First-principles data

We ran r2SCAN on In₂HfF₁₁ (space group Ibam) and found that its μ_0M_s is 0.060 T.
When pyrochlore-type indium disilicate (shear strain of +5.4% between the [001] and [110] directions) is calculated with r2SCAN, the CBM effective mass is 0.31 mₑ.
We ran r2SCAN on CsIrF₆ (space group P-1) and found that its formation energy relative to the convex hull is 0.0 meV atom⁻¹, its cohesive energy is 3.80 eV atom⁻¹, its crystallographic density D_x is 5.15 g/cm3 and its spin-orbit-corrected formation energy per atom is -2.192 eV atom⁻¹.
When Ni₃Co₂Sb(PO₄)₆ (space group P1) is calculated with r²SCAN+U, the Co spin moment magnitude (with SOC) is 2.64 μ_B and the total spin mag. moment incl. SO coupling is 1.00 μB per formula unit.
When a N_O center in CuAsO₄ (space group C2/m) (chemical potentials from equilibrium with the compound's decomposition products, position 4i, (x, y, z) = (0.44, 0, 0.14)) is calculated with r²SCAN+rVV10 with HSE06 band edges (remark: further charges may be stable), the defect formation enthalpy with the Fermi energy at midgap is 2.98 eV.
When VSeS (space group R-3m) is calculated with r²SCAN+rVV10, the L* is 72, the a* is 0.00, the CIELAB b* is 11 and the CIELAB chroma C* is 11.
When Mg on Ga's site in La3Ga5SnO14 (space group P321) (site 3f at 0.76 0 0.5, in the growth that favours it most) is calculated with r²SCAN with HSE06 band edges (remark: By its imaginary polar vibration the perfect crystal would distort at 0 K, and these numbers are for the undistorted form), the ΔE_f(q = +1) with the Fermi energy at the VBM is 1.61 eV, the ΔE_f(q = 0) with the Fermi energy at the VBM is 2.41 eV and the ΔE_f(q = -1) with the Fermi energy at the VBM is 3.52 eV.
We ran PBEsol on GdPtAl₄Ge₂ (space group R-3m) and found that its crystallographic density D_x is 6.511 g/cm3, its average nearest-neighbor distance is 2.588 Å, its lattice parameter a is 4.149 Å, its lattice parameter c is 31.08 Å and its average distance from the Pt site to its 8 nearest neighbors is 2.521 Å.
When NaLaHgBr6 (space group P312) (at 1 GPa) is calculated with LAK, the calculated direct gap E_g,dir is 2.484 eV.
When Sc₆AsSe₃ (space group P2₁/m) is calculated with r2SCAN, the density of states at the Fermi energy is 0.52 per eV per atom.
When Ca₃Fe₂CuO₈ (space group Pmmm) is calculated with r2SCAN, the crystallographic density D_x is 4.448 g/cm3, the average nearest-neighbor distance is 2.015 Å, the lattice parameter a is 3.657 Å, the unit-cell parameter b is 3.809 Å, the lattice parameter c is 11.35 Å and the average distance from the Ca site to its first coordination shell is 2.639 Å.
We ran r2SCAN on the (100) cubic Laves phase uranium dialuminide surface (half a layer of Al termination above U) and found that its WF is 3.60 eV.
When Li3SbS3 (space group Pna21) is calculated with r2SCAN, the clamped-ion dielectric permittivity ε(∞) is 5.03, the lattice contribution to the permittivity ε_latt is 6.48, the refractive index is 2.24, the optical anisotropy Δn is 0.195, the normal-incidence reflectance below the band gap is 0.147 and the α_el is 18.9 Å³ per formula unit.
When SrZn₂Al₂ (space group I4/mmm) is calculated with WC, the volume per atom is 20.1 Å^3/atom.
When MnPuCl₅ (space group C2/c) is calculated with r²SCAN+U+rVV10, the electron effective mass m_n* (density of states) is 13 mₑ, the conduction-band effective DOS at 300 K is 1.2e+21 cm^-3, the ΔE to next CB (same spin) is 0.00 eV, the separation between the spin-up and spin-down conduction band minima is 1.60 eV, the hole effective mass is 28 mₑ and the hole DOS effective mass is 13 mₑ.
We ran r2SCAN on Ag₅Au₂Bi (space group Immm) and found that its mean imaginary dielectric constant ε₂ due to interband transitions at wavelengths of 800 to 2500 nm is 44.
When CaHfO (space group F-43m) is calculated with r2SCAN, the volume per atom is 17.3 Å^3/atom.
When C₂₄H₁₆Cl₄Cu₂FeN₈ (space group P-1) is calculated with r²SCAN+rVV10, the formation energy relative to the convex hull is 336 meV atom⁻¹, the cohesive energy is 5.06 eV atom⁻¹ and the crystallographic density D_x is 1.98 g/cm3.
When Fe3Rh3Pt2 (space group P4/mmm) is calculated with r2SCAN, the crystallographic density D_x is 13.15 g/cm3, the cohesive energy is 5.40 eV atom⁻¹ and the DOS(E_F) is 0.723 per eV per atom.
When Fe₅IrAl₆ (space group Cmmm) is calculated with r2SCAN, the shear modulus μ is 91.7 GPa, the Young's modulus is 229 GPa, the Poisson ratio (ν) is 0.25, the crystallographic density D_x is 6.88 g/cm3, the K is 151 GPa and the universal anisotropy is 0.45.
When the V_Mo–V_Mo pair in 2H-molybdenum disulfide (space group P6₃/mmc) is calculated with r2SCAN (remark: v_Mo–v_Mo(-1) can rearrange into a lower defect; v_Mo–v_Mo can rearrange into a lower defect; the host may rearrange around v_Mo–v_Mo(-1)), the (-1/0) defect level above the top of the valence band is 0.05 eV.
When Mg3HgZnS5 (space group R3m) (+0.5% biaxial strain in the (11-20) plane) is calculated with HSE06, the lattice parameter c is 49.32 Å, the crystallographic density D_x is 3.627 g/cm3, the average nearest-neighbor distance is 2.435 Å, the shortest Mg nearest-neighbour distance is 2.443 Å, the d_max from Mg to its first coordination shell is 2.460 Å and the out-of-plane strain ε_⊥ for the (11-20) orientation is -0.431 %.
When C₅H₈IN₃ (space group P2₁/c) is calculated with r²SCAN+rVV10, the principal component of the electric field gradient at the iodine site is -2.89 ×10²¹ V/m², the EFG asymmetry parameter η at the I site is 0.92, the I quadrupolar coupling constant C_Q (absolute value) is 48.1 MHz and the position of the highest-frequency peak in the iodine NQR spectrum is 12.9 MHz.
When Li₂BaSnTe₄ (space group I-42m) is calculated with r²SCAN+rVV10, the electron effective mass m_n* (density of states) is 0.33 mₑ, the conduction-band effective DOS at 300 K is 4.7e+18 cm^-3, the energy distance from the lowest conduction band to the next is 2.24 eV, the hole effective mass is 0.57 mₑ, the hole DOS effective mass is 0.61 mₑ and the VB effective density of states at 300 K is 1.2e+19 cm^-3.
We ran DSH on Cs₂LiAlH₆ (space group Fm-3m) (in the Rb₂LiAlH₆ lattice) and found that its energy at which optical absorption first reaches 10 per micrometre is 6.311 eV, its power reflection coefficient at 589 nm is 10.03 %, its real part of the complex refractive index at 589 nm is 1.927, its extinction coefficient k at 589 nm is 0.000, its real part of the complex refractive index at 193 nm is 3.078 and its extinction coefficient k at 193 nm is 0.314.
When Ti₂NiP (space group P2₁/m) is calculated with r2SCAN, the 3d orbital population per Ti atom (occupied states) is 3.0, the band center ε_3d − E_F of occupied Ti states is -1.91 eV, the 3d orbital population per Ni atom (occupied states) is 8.8, the band center ε_3d − E_F of occupied Ni states is -2.65 eV, the 3p orbital population per P atom (occupied states) is 3.9 and the band center ε_3p − E_F of occupied P states is -4.58 eV.
When Fe on Sr's site in BaSrO2 (space group R-3m) is calculated with r²SCAN with HSE06 band edges, the (+3/+4) defect level below the bottom of the conduction band is 3.87 eV, the (+2/+3) defect level below the bottom of the conduction band is 3.49 eV, the (+1/+2) defect level above the top of the valence band is 1.31 eV and the (+1/+2) defect level below the bottom of the conduction band is 2.69 eV.
We ran r2SCAN on NaCeON (space group R-3m) and found that its formation energy relative to the convex hull is 90 meV atom⁻¹, its cohesive energy is 5.07 eV atom⁻¹ and its crystallographic density D_x is 5.60 g/cm3.
We ran r2SCAN on MoRh₄Pt₄ (space group I4/mmm) and found that its ε_2 at 0.5 eV excluding the intraband (Drude) term is 119, its ε_2 at 0.75 eV excluding the intraband (Drude) term is 104, its ε_2 at 1 eV excluding the intraband (Drude) term is 89, its ε_2 at 1.25 eV excluding the intraband (Drude) term is 84, its ε_2 at 1.5 eV excluding the intraband (Drude) term is 69 and its ε_2 at 2 eV excluding the intraband (Drude) term is 41.
We ran r²SCAN + SOC on AgNbO₃ (silver niobate) (space group Cmcm) (remark: The undoped crystal's own electrons and holes change the coefficient by 10 μV/K or more up to 10¹⁸ per cm³ at 900 K, and the second set's often at heavier doping and lower temperature too. Those values hang on the gap, and on giving electrons and holes the same relaxation time. r2SCAN usually makes a gap too narrow. HSE06 gives these bands a gap of 2.36 eV) and found that its intrinsic Seebeck coefficient at 900 K with DOS scattering is -768 μV/K.
When Zn3In2Se6 (space group R3) is calculated with r²SCAN+rVV10, the constant-volume specific heat (Cv, 298 K) is 0.291 J/g·K.
We ran r2SCAN on Sc₂PtZn (space group P4/mmm) and found that its ε_2 at 0.5 eV excluding the intraband (Drude) term is 52, its ε_2 at 0.75 eV excluding the intraband (Drude) term is 20, its ε_2 at 1 eV excluding the intraband (Drude) term is 23, its ε_2 at 1.25 eV excluding the intraband (Drude) term is 21, its ε_2 at 1.5 eV excluding the intraband (Drude) term is 17 and its ε_2 at 2 eV excluding the intraband (Drude) term is 9.8.